Simulation summary

We ran rigid-ion Morse (force field) on Ca1 O4 Sr3 (space group No. 221) and found that its cell volume V is 129.6 Å³, its number of formula units Z is 1 and its volume per atom is 16.19 Å³. When Sn2 Te3 (space group No. 62) is calculated with rev-vdW-DF2, the cell volume V (20 atoms) is 643.5 Å³. When As6 Ga1 In6 Sb1 (space group No. 160) is calculated with PET-OMAD-S (machine-learned potential), the cell volume V (hexagonal axes) is 1188 Å³ and the number of atoms in the cell is 42. We ran HISS on Ba2 Cd1 Ge4 Mg3 (space group No. 21) and found that its cell volume V is 490.4 Å³ and its number of atoms in the cell is 20. When Bi2 F2 O1 S1 (space group No. 26) is calculated with SevenNet-0+D3(BJ) (machine-learned potential), the cell volume V is 203.0 Å³ and the number of atoms in the cell is 12. We ran vdW-DF2 on rhenium hexafluoride (ReF6) (space group No. 148) and found that its cell volume V (hexagonal axes, Z = 3) is 272.7 Å³ and its volume per atom is 12.99 Å³. We ran MS1 on Ba3 La1 (space group No. 65) and found that its cell volume V is 444.6 Å³ and its number of formula units Z is 2. When Ba1 Pd2 Sr1 Zn2 (space group No. 164) is calculated with r2SCAN+SOC, the cell volume V (6 atoms) is 151.1 Å³. When molybdenum (Mo) (space group No. 225) is calculated with EAM (force field), the cell volume V (4 atoms) is 69.91 Å³ and the volume per atom is 17.48 Å³. We ran AM05 on Ag1 Te2 Tl1 (space group No. 119) and found that its cell volume V (8 atoms) is 226.4 Å³. We ran MACE-MPA-0 (machine-learned potential) on Ru2Cu3Al3 (space group P-6m2) and found that its cell volume V is 116.8 Å³ and its number of formula units Z is 1. We ran PET-OMat-S (machine-learned potential) on Rb2CdPbTe4 (space group P42/mcm) and found that its cell volume V (16 atoms) is 604.5 Å³. When Al4 Ge1 Sb2 Te1 (space group No. 121) is calculated with LDA, the cell volume V (Z = 2) is 434.0 Å³ and the volume per atom is 27.13 Å³. When Hg4 S1 Se3 (space group No. 215) is calculated with PET-OMAD-S (machine-learned potential), the cell volume V is 223.4 Å³, the number of formula units Z is 1 and the volume per atom is 27.93 Å³. We ran r2SCAN+rVV10 on K2NiF4-type cesium tetrachlorocadmate and found that its cell volume V is 461.3 Å³ and its number of formula units Z is 2. When CsPbI2Br perovskite (space group P4/mmm) is calculated with PBEsol, the cell volume V (Z = 1) is 231.0 Å³. We ran r2SCAN+rVV10 on CeTe2S (space group Cmcm) and found that its cell volume V is 450.1 Å³ and its number of formula units Z is 4. When Mn11 Sc1 W1 (space group No. 8) is calculated with PBE, the cell volume V is 319.0 Å³, the number of formula units Z is 2 and the volume per atom is 12.27 Å³. When S2 Sb4 Se1 Te3 (space group No. 6) is calculated with rVV10, the cell volume V is 300.9 Å³ and the number of formula units Z is 1. When lithium triniobate (LiNb3O8) (space group No. 8) is calculated with PBEsol, the cell volume V (24 atoms) is 317.7 Å³ and the volume per atom is 13.24 Å³. We ran r2SCAN+rVV10 on VP2S6 (space group P1) and found that its cell volume V is 190.8 Å³, its number of formula units Z is 1 and its volume per atom is 21.20 Å³. We ran PBE+D3 on Cd1 Se2 Zn1 (space group No. 156) and found that its cell volume V is 102.6 Å³, its number of formula units Z is 1 and its volume per atom is 25.64 Å³. We ran PBE on Ag1 Mg1 N1 (space group No. 216) and found that its cell volume V is 168.6 Å³, its number of formula units Z is 4 and its volume per atom is 14.05 Å³. When AgAsTeO6 (space group Imma) is calculated with r2SCAN, the cell volume V is 475.2 Å³ and the number of atoms in the cell is 36. We ran r2SCAN+rVV10 on In3PTe3 (space group Pmn21) and found that its cell volume V is 457.2 Å³ and its number of formula units Z is 2. We ran RPBE on Si1 Sn1 (space group No. 164) and found that its cell volume V is 113.5 Å³ and its number of formula units Z is 2. We ran r2SCAN on C3 Ti2 V1 (space group No. 164) and found that its cell volume V (6 atoms) is 58.08 Å³ and its volume per atom is 9.680 Å³. We ran r2SCAN on Li1 Lu1 Ni2 Zn2 (space group No. 65) and found that its cell volume V (12 atoms) is 175.4 Å³. When Au2 Ba1 Ga2 Sc1 (space group No. 164) is calculated with HSE06, the cell volume V is 139.9 Å³ and the number of formula units Z is 1. We ran r2SCAN on niobium arsenide (NbAs) (space group No. 109) and found that its cell volume V is 140.6 Å³ and its number of atoms in the cell is 8. We ran PBEsol on B2 BeCo and found that its cell volume V is 17.11 Å³ and its number of formula units Z is 1. We ran r2SCAN+U on Cs3 F5 Ni1 (space group No. 123) and found that its cell volume V is 183.7 Å³, its number of atoms in the cell is 9 and its volume per atom is 20.41 Å³.